DFT results

Q: What does r2SCAN+U give for rhombohedral In₂CrVO₆ (No. 146)?
A: The VBM offset between the two spin channels is 1.95 eV and the spin splitting between the conduction band edges is 0.18 eV.

Task: estimate the r2SCAN result for tetragonal Mo₂CuAl₅ (No. 123).
Answer: ratio of absorption cross-section to particle volume for a small sphere suspended in water at wavelengths of 400 to 700 nm 6.9 μm²/μm³ and ratio of absorption cross-section to particle volume for a small sphere suspended in water at wavelengths of 700 to 1350 nm 2.1 μm²/μm³

Task: estimate the r2SCAN+rVV10 with HSE06 band edges result for monolayer GeS in contact with Pt(111) (remark: the sheet didn't stay whole; this method failed a lab check: a barrier's change between two contacts, against spectra).
Answer: electron barrier height 1.185 eV and hole barrier height 1.214 eV

Task: estimate the EAM (force field) result for cubic TiNiCuAl (No. 216) (at 12 GPa).
Answer: softest optical mode frequency at q = 0 (negative if unstable) 197.9 cm-1

Q: What does r2SCAN give for tetragonal LiBeP (No. 129) (evaluated at temperature T = 600 K)?
A: The κ_L is 4.0 W/(m K), the isotopically pure κ_ph is 4.0 W/(m K), the lattice thermal conductivity including grain-boundary scattering (100 nm grains) is 3.6 W/(m K), the phonon thermal diffusivity D_ph is 1.3 mm²/s, the heat capacity at constant volume (C_v) is 3.00 MJ/(m³ K) and the C_v-weighted anharmonic phonon linewidth as % of frequency is 5.9.

Task: estimate the r2SCAN+rVV10 result for the (10-14) surface of Ta6C3N (R3).
Answer: surface energy per unit area 3.2 J/m²

Task: estimate the r2SCAN with spin–orbit coupling result for monoclinic Li₃(TeO₃)(OH) (No. 11).
Answer: VB spin splitting 0.00 meV, k-linear spin-splitting coefficient of the valence band 0.00 eV Å, spin-splitting energy ΔE (CB) 0.00 meV and k-linear conduction-band spin-splitting coefficient 0.00 eV Å

Task: estimate the r2SCAN result for orthorhombic Ba₃ThF₁₀ (No. 63).
Answer: density of states effective mass for electrons 1.6 m₀, N_C (300 K) 5e+19 cm^-3, energy of the next conduction band above the lowest one 0.01 eV, m_h 5.0 m₀, density-of-states mass m_d* for holes 9.5 m₀ and VB effective density of states at 300 K 7.4e+20 cm^-3

Q: What does r2SCAN give for orthorhombic CrFe₂CoP₂ (No. 26)?
A: The average volume per atom is 11 Å3/atom.

Task: estimate the HSE06 result for nickel incorporated on the silicon site in amorphous O₆₆.₆₇Si₃₃.₃₃ (averaged over sites) (remark: this method missed its lab check; a learned potential made the glass; HSE06 spreads holes too much in silica).
Answer: vertical charge transition level above the VBM, charge -1 to 0 1.14 eV and vertical (Franck–Condon) -1 → 0 transition level below the CBM 6.35 eV

Q: What does HSE06 give for hexagonal Ta₂Se₃S (No. 187)?
A: The calculated band-gap energy is 0.0 eV.

Q: What does PET-OMAD-S (machine-learned potential) give for rhombohedral In₄PAsSb₂ (No. 160)?
A: The softest optical mode frequency at q = 0 (negative if unstable) is 27.88 cm-1.

Q: What does HSE06 give for the monoclinic Ti₂TaW₂Mo₄(100) surface (No. 12) (19.1-Å-thick slab) (remark: doubtful: it includes the strain energy of another functional's geometry)?
A: The surface energy per unit area is 3.3 J/m².

Task: estimate the r2SCAN result for monoclinic AuGe₁₃Si₁₇P (No. 6).
Answer: V_zz at the P nucleus -5.29 ×10²¹ V/m² and asymmetry parameter of the electric field gradient at P 0.40

Q: What does HSE06 give for C10H10Cl4OTi2 (P21/c)?
A: The calculated minimum direct energy gap is 3.39 eV and the calculated band gap with SOC is 3.39 eV.

Q: What does r2SCAN+rVV10 give for monoclinic BaLaGaSe₄ (No. 11)?
A: The average volume per atom is 29 Å3/atom.